Simulation summary

1. Na2 Nb1 O4 Rb1 (space group #121): PBEsol, with the gap widened to HSE06's optical dielectric constant ε∞ with the gap opened to match HSE06 2.6, static dielectric constant with the band gap corrected to the HSE06 value 6.5
2. chalcopyrite CdGeP2 (space group I-42d), carriers: electrons: PBEsol, with the gap widened to HSE06's optical dielectric constant ε∞ with the gap opened to match HSE06 10.2, static dielectric constant with the band gap corrected to the HSE06 value 12.6
3. Bi2 Cs3 In1 (space group #72): PBEsol, with the gap widened to HSE06's optical dielectric constant ε∞ with the gap opened to match HSE06 8.8, static dielectric constant with the band gap corrected to the HSE06 value 14.2